Computed values

With DFT (r2SCAN), we obtain for SrSi2-type BaSi₂ a vibrational entropy at 50 K of 11.4 J/(mol K), a vibrational entropy at 100 K of 33.0 J/(mol K), a vibrational entropy at 200 K of 70.2 J/(mol K), a vibrational entropy at 298 K of 96.3 J/(mol K), a vibrational entropy at 600 K of 146.1 J/(mol K) and a vibrational entropy at 1000 K of 183.9 J/(mol K).
Calculations on Mg3N2 (P63/mmc) with DFT (r2SCAN) yield a vibrational entropy at 50 K of 2.5 J/(mol K), a vibrational entropy at 100 K of 13.5 J/(mol K), a vibrational entropy at 200 K of 47.5 J/(mol K), a vibrational entropy at 298 K of 80.0 J/(mol K), a vibrational entropy at 600 K of 154.0 J/(mol K) and a vibrational entropy at 1000 K of 214.5 J/(mol K). When Mg3N2 (Ia-3) is measured, the standard entropy is 87.9 J/(mol K) (298 K).
With DFT (r2SCAN), we obtain for cubic KLi₄Pd₃F₁₂ (Im-3) a vibrational entropy at 50 K of 28 J/(mol K), a vibrational entropy at 100 K of 112 J/(mol K), a vibrational entropy at 200 K of 304 J/(mol K), a vibrational entropy at 298 K of 460 J/(mol K), a vibrational entropy at 600 K of 778 J/(mol K) and a vibrational entropy at 1000 K of 1026 J/(mol K).
With DFT (r2SCAN), we obtain for hexagonal Ba₂Mg₂CuP₃ (P6₃/mmc) a vibrational entropy at 50 K of 27.2 J/(mol K), a vibrational entropy at 100 K of 86.4 J/(mol K), a vibrational entropy at 200 K of 187.2 J/(mol K), a vibrational entropy at 298 K of 258.4 J/(mol K), a vibrational entropy at 600 K of 392.0 J/(mol K) and a vibrational entropy at 1000 K of 492.8 J/(mol K).
Calculations on BaCoOS (Cmcm) with DFT (r2SCAN) yield a vibrational entropy at 50 K of 12.4 J/(mol K), a vibrational entropy at 100 K of 40.0 J/(mol K), a vibrational entropy at 200 K of 88.0 J/(mol K), a vibrational entropy at 298 K of 122.4 J/(mol K), a vibrational entropy at 600 K of 188.4 J/(mol K) and a vibrational entropy at 1000 K of 238.4 J/(mol K).
With r²SCAN+rVV10, we obtain for Ca6S5 (C2/m) a vibrational entropy at 50 K of 16 J/(mol K), a vibrational entropy at 100 K of 82 J/(mol K), a vibrational entropy at 200 K of 218 J/(mol K), a vibrational entropy at 298 K of 315 J/(mol K), a vibrational entropy at 600 K of 498 J/(mol K) and a vibrational entropy at 1000 K of 637 J/(mol K).
Calculations on orthorhombic Li₂(N₂H₄)(BH₄)₂ (P2₁2₁2₁) with r²SCAN+rVV10 yield a vibrational entropy at 50 K of 11 J/(mol K), a vibrational entropy at 100 K of 43 J/(mol K), a vibrational entropy at 200 K of 119 J/(mol K), a vibrational entropy at 298 K of 184 J/(mol K), a vibrational entropy at 600 K of 344 J/(mol K) and a vibrational entropy at 1000 K of 502 J/(mol K).
With DFT (r2SCAN), we obtain for monoclinic Ru(TeO₃)₂ (P2₁/c) a vibrational entropy at 50 K of 23.4 J/(mol K), a vibrational entropy at 100 K of 62.1 J/(mol K), a vibrational entropy at 200 K of 134.1 J/(mol K), a vibrational entropy at 298 K of 195.3 J/(mol K), a vibrational entropy at 600 K of 328.5 J/(mol K) and a vibrational entropy at 1000 K of 437.4 J/(mol K).
Calculations on BaZn(SeO3)2 (P21/c) with DFT (r2SCAN) yield a vibrational entropy at 50 K of 35 J/(mol K), a vibrational entropy at 100 K of 95 J/(mol K), a vibrational entropy at 200 K of 190 J/(mol K), a vibrational entropy at 298 K of 262 J/(mol K), a vibrational entropy at 600 K of 413 J/(mol K) and a vibrational entropy at 1000 K of 534 J/(mol K).
Calculations on rhombohedral YAsO₃ (R3m) with DFT (r2SCAN) yield a vibrational entropy at 50 K of 11.5 J/(mol K), a vibrational entropy at 100 K of 35.0 J/(mol K), a vibrational entropy at 200 K of 78.5 J/(mol K), a vibrational entropy at 298 K of 114.0 J/(mol K), a vibrational entropy at 600 K of 189.5 J/(mol K) and a vibrational entropy at 1000 K of 250.5 J/(mol K).
Calculations on orthorhombic Sr₂ZnAs₂ (Ibam) with r²SCAN+rVV10 yield a vibrational entropy at 50 K of 25.0 J/(mol K), a vibrational entropy at 100 K of 76.0 J/(mol K), a vibrational entropy at 200 K of 149.5 J/(mol K), a vibrational entropy at 298 K of 197.0 J/(mol K), a vibrational entropy at 600 K of 282.5 J/(mol K) and a vibrational entropy at 1000 K of 346.0 J/(mol K).
Calculations on triclinic CoMnV₄O₁₂ (P1) with r²SCAN+U yield a vibrational entropy at 50 K of 29 J/(mol K), a vibrational entropy at 100 K of 99 J/(mol K), a vibrational entropy at 200 K of 245 J/(mol K), a vibrational entropy at 298 K of 364 J/(mol K), a vibrational entropy at 600 K of 623 J/(mol K) and a vibrational entropy at 1000 K of 839 J/(mol K).
Calculations on rhombohedral MnGeSe₃ (R-3) with r²SCAN+rVV10 yield a vibrational entropy at 50 K of 25.5 J/(mol K), a vibrational entropy at 100 K of 71.0 J/(mol K), a vibrational entropy at 200 K of 140.0 J/(mol K), a vibrational entropy at 298 K of 186.0 J/(mol K), a vibrational entropy at 600 K of 271.0 J/(mol K) and a vibrational entropy at 1000 K of 334.0 J/(mol K).
Calculations on kagome-staircase Mn₃V₂O₈ with r²SCAN+U yield a vibrational entropy at 50 K of 13 J/(mol K), a vibrational entropy at 100 K of 58 J/(mol K), a vibrational entropy at 200 K of 165 J/(mol K), a vibrational entropy at 298 K of 254 J/(mol K), a vibrational entropy at 600 K of 447 J/(mol K) and a vibrational entropy at 1000 K of 604 J/(mol K).
Calculations on Sr2Zn2Sb2O (P63/mmc) with DFT (r2SCAN) yield a vibrational entropy at 50 K of 34.3 J/(mol K), a vibrational entropy at 100 K of 100.1 J/(mol K), a vibrational entropy at 200 K of 197.4 J/(mol K), a vibrational entropy at 298 K of 261.1 J/(mol K), a vibrational entropy at 600 K of 379.4 J/(mol K) and a vibrational entropy at 1000 K of 468.3 J/(mol K).
With DFT (r2SCAN), we obtain for monoclinic Pu₂(CN₂)₃ (C2/m) a vibrational entropy at 50 K of 22 J/(mol K), a vibrational entropy at 100 K of 68 J/(mol K), a vibrational entropy at 200 K of 154 J/(mol K), a vibrational entropy at 298 K of 222 J/(mol K), a vibrational entropy at 600 K of 366 J/(mol K) and a vibrational entropy at 1000 K of 490 J/(mol K).
Calculations on LiSrSb (Pnma) with r²SCAN+rVV10 yield a vibrational entropy at 50 K of 14.4 J/(mol K), a vibrational entropy at 100 K of 41.1 J/(mol K), a vibrational entropy at 200 K of 81.0 J/(mol K), a vibrational entropy at 298 K of 108.0 J/(mol K), a vibrational entropy at 600 K of 158.4 J/(mol K) and a vibrational entropy at 1000 K of 196.5 J/(mol K).
Calculations on 4H-ZnSe with DFT (r2SCAN) yield a vibrational entropy at 50 K of 9.6 J/(mol K), a vibrational entropy at 100 K of 26.6 J/(mol K), a vibrational entropy at 200 K of 54.2 J/(mol K), a vibrational entropy at 298 K of 72.6 J/(mol K), a vibrational entropy at 600 K of 106.4 J/(mol K) and a vibrational entropy at 1000 K of 131.6 J/(mol K). Measurements on ZnSe (F-43m) find a standard entropy of 16.8 cal/(mol K) (298 K).
With r²SCAN+U, we obtain for tetragonal MnHfSnO₆ (P4₂nm) a vibrational entropy at 50 K of 8.1 J/(mol K), a vibrational entropy at 100 K of 34.2 J/(mol K), a vibrational entropy at 200 K of 97.2 J/(mol K), a vibrational entropy at 298 K of 155.7 J/(mol K), a vibrational entropy at 600 K of 288.0 J/(mol K) and a vibrational entropy at 1000 K of 396.9 J/(mol K).
With DFT (r2SCAN), we obtain for orthorhombic NiPd₂Te₂ (Ibam) a vibrational entropy at 50 K of 31.0 J/(mol K), a vibrational entropy at 100 K of 84.0 J/(mol K), a vibrational entropy at 200 K of 158.0 J/(mol K), a vibrational entropy at 298 K of 205.5 J/(mol K), a vibrational entropy at 600 K of 291.0 J/(mol K) and a vibrational entropy at 1000 K of 354.5 J/(mol K).
Calculations on rhombohedral Ba₆Lu₂W₃O₁₈ (R-3m) with DFT (r2SCAN) yield a vibrational entropy at 50 K of 72 J/(mol K), a vibrational entropy at 100 K of 232 J/(mol K), a vibrational entropy at 200 K of 516 J/(mol K), a vibrational entropy at 298 K of 734 J/(mol K), a vibrational entropy at 600 K of 1180 J/(mol K) and a vibrational entropy at 1000 K of 1537 J/(mol K).
With DFT (r2SCAN), we obtain for Gd3CuSiS7 (P63) a vibrational entropy at 50 K of 36 J/(mol K), a vibrational entropy at 100 K of 114 J/(mol K), a vibrational entropy at 200 K of 253 J/(mol K), a vibrational entropy at 298 K of 355 J/(mol K), a vibrational entropy at 600 K of 551 J/(mol K) and a vibrational entropy at 1000 K of 702 J/(mol K).
With r²SCAN+U, we obtain for triclinic MnNbF₆ (P-1) a vibrational entropy at 50 K of 24.0 J/(mol K), a vibrational entropy at 100 K of 72.8 J/(mol K), a vibrational entropy at 200 K of 158.4 J/(mol K), a vibrational entropy at 298 K of 222.4 J/(mol K), a vibrational entropy at 600 K of 350.4 J/(mol K) and a vibrational entropy at 1000 K of 449.6 J/(mol K).
Calculations on orthorhombic CaO₃ (Aea2) with DFT (r2SCAN) yield a vibrational entropy at 50 K of 4.8 J/(mol K), a vibrational entropy at 100 K of 20.4 J/(mol K), a vibrational entropy at 200 K of 54.4 J/(mol K), a vibrational entropy at 298 K of 82.0 J/(mol K), a vibrational entropy at 600 K of 141.6 J/(mol K) and a vibrational entropy at 1000 K of 189.6 J/(mol K).